Computed values

Calculations on Sr3Ga2N4 (strontium gallium nitride) (space group Pnna) with DFT (r2SCAN) yield a me* (DOS) of 0.28 m_e, an effective conduction band density of states (300 K) of 3.7e+18 cm^-3, an energy separation between the two lowest conduction bands of 1.08 eV, a hole effective mass mh* of 4.5 m_e, a m*_DOS,h of 11 m_e and an effective density of states in the valence band at room temperature of 8.9e+20 cm^-3.
With DFT (r2SCAN), we obtain for Na4SrCl6 (sodium strontium chloride) (space group Cmcm) a me* (DOS) of 0.52 m_e, an effective conduction band density of states (300 K) of 9.5e+18 cm^-3, an energy separation between the two lowest conduction bands of 0.00 eV, a hole effective mass mh* of 3.2 m_e, a m*_DOS,h of 2.9 m_e and an effective density of states in the valence band at room temperature of 1.2e+20 cm^-3.